DFT results

Q: What does r2SCAN+rVV10 shifted to the HSE06 gap give for Sn3PoS8 (space group R-3m)?
A: The refractive index at 589 nm (across c) is 3.31 and the refractive index at 589 nm (along c) is 2.88.